Within HSE, monoclinic Fe$_4$KO$_{12}$P$_3$ (P2$_1$/c) is found to have a size of the largest magnetic moment inside any iron atomic sphere of 3.44 μ_B.